Computed values

* K3LiCu2F9 (P-3m1): r2SCAN shifted to the HSE06 gap refractive index at 589 nm (E ⊥ c) 2.01, index of refraction for c-polarized light (589 nm) 1.87
* BiCoO3 (Pnma): r2SCAN+U E(VB) − E(VB−1) in the spin channel of the valence-band maximum 0.24 eV
* HgZn2S3 (Fdd2), native sulfur interstitial: HSE06 transition level ε(2+/+) measured from the VBM 0.37 eV, transition level ε(2+/+) measured down from the CBM 1.74 eV, transition level ε(+/0) measured from the VBM 0.50 eV, transition level ε(+/0) measured down from the CBM 1.61 eV
* ordered PbMg0.5Zn0.5S2 (Pmm2): HSEsol theoretical E_gap 1.2 eV
* LiIn2AsS2 (I-4m2): r2SCAN strong-absorption edge at α = 10 × 10⁴ cm⁻¹ 2.459 eV, reflectance R at λ = 589 nm 24.21 %, n(589 nm) 2.916, extinction coefficient k at 589 nm 0.236, n(193 nm) 1.620, extinction coefficient k at 193 nm 2.092
* ZnSiSb2 (Pna21): PET-OMAD-S (machine-learned potential) incompressibility 54 GPa
* GeClBr (C2/m), at 1 GPa: r2SCAN+rVV10 average volume per atom 27 Å³/atom
* Bi2IrO7 (C2/m): r2SCAN+rVV10 D_calc 8.89 g cm⁻³, E_hull (compound itself excluded from the hull) 29 meV per atom, atomization energy per atom 4.26 eV per atom, N(E_F) 0.16 per eV per atom
* triplite-type LiFe(SO4)F: r2SCANh average volume per atom 11 Å³/atom
* AlVO4 (P-1): r2SCAN incompressibility 172 GPa
* Y2AuSn (Amm2): r2SCAN ε′(633 nm) 0.13, imaginary relative permittivity (2nk) at 633 nm 19
* HgCd2Te3 (Cc): r2SCAN+rVV10 Cd–Te nearest-neighbor distance 2.82 Å, Hg–Te nearest-neighbor distance 2.83 Å
* Sr3Cu2FeO9 (P-3m1): r2SCAN ħω_p 1.30 eV, root-mean-square Fermi velocity 1.34 ×10⁵ m/s, resistivity–mean free path product (ρλ) 41.2 ×10⁻¹⁶ Ω m², plasma frequency along the direction where it is lowest 0.71 eV, largest intraband plasma frequency 1.52 eV, resistivity–mean free path product along the best axis 30.3 ×10⁻¹⁶ Ω m²
* Sc6Ge2SiS3 (C2/m): HSE06 theoretical E_gap 0.0 eV
* KLi2BO3 (Pnma), holes: HSE06 + SOC (remark: The holes are so heavy that they may hop rather than move in bands, which the calculation assumes) absolute Seebeck coefficient S(T = 300 K) at doping level N = 1e+18 cm⁻³ 784 μV K⁻¹, absolute Seebeck coefficient S(T = 300 K) at doping level N = 1e+19 cm⁻³ 585 μV K⁻¹, absolute Seebeck coefficient S(T = 300 K) at doping level N = 1e+20 cm⁻³ 387 μV K⁻¹, absolute Seebeck coefficient S(T = 300 K) at doping level N = 1e+21 cm⁻³ 189 μV K⁻¹
* P2Te2O9 (Cc): r2SCAN powder d_eff 1.44 pm/V, maximum second-order NLO coefficient d for co-polarized fundamental and SH waves 2.34 pm/V, Miller's ratio 0.077 pm/V
* tetragonal molybdenum disilicide (101) on rhombohedral bismuth selenide (0001): r2SCAN+rVV10 shortest nearest-neighbour distance across the interface 2.26 Å, interfacial dipole energy 0.149 eV
* MnNi8 (I4/mmm): r2SCAN magnetic moment 1.0 μ_B/atom
* LiWPt6 (P4/mmm): r2SCAN formation enthalpy -0.4 eV per atom
* Pd4Zn2GaSn (P4/mmm): r2SCAN bare intraband plasma frequency ħω_p 7.41 eV, lowest principal unscreened plasma frequency 7.33 eV, energy of the lowest-lying plasmon 12.84 eV, plasmonic figure of merit −ε′/ε″ at 633 nm 1.3, total solar absorptance of an opaque surface 29 %, T_lum (film thickness 10 nm) 56 %
* AmTaO2N (Ama2): r2SCAN principal EFG component V_zz at the Ta site 12.5 ×10²¹ V/m², tantalum electric field gradient (EFG) asymmetry parameter 0.29, magnitude of C_Q(Ta) 955 MHz, highest nuclear quadrupole resonance frequency of tantalum 203 MHz
* Na2Li(NH2)3 (P42/m), vacancy on the nitrogen sublattice, Wyck. 8k, x/a = 0.2, y/b = 0.72, z/c = 0.34: DD-RSH-CAM (remark: further charges may be stable) transition level ε(+/0) measured from the VBM 6.17 eV, transition level ε(+/0) measured down from the CBM 0.03 eV
* Mg2ZnO3(10-10) slab (P-3m1), O (out of MgO) termination above Mg (out of MgO) and ZnO: r2SCAN γ_surf 2.1 J/m^2
* CoNi4Pt3 (C2/m): r2SCAN magnitude of the spin contribution to the cobalt magnetic moment in the presence of SOC 2.07 Bohr magnetons, magnitude of the spin contribution to the nickel magnetic moment in the presence of SOC 0.91 Bohr magnetons, net spin moment with SOC 5.97 μB per formula unit